First-principles data

| Compound | Symmetry | Functional | Result |
|---|---|---|---|
| tetragonal Au₃Ta | P4/nmm, No. 129 | MACE-MPA-0 (machine-learned potential) | unit-cell volume 144.4 Å³; number of atoms in the cell 8 |
| orthorhombic Pt₂HfCa | Amm2, No. 38 | PET-OMAD-S (machine-learned potential) | volume of the conventional unit cell 156.1 Å³; number of formula units Z 2 |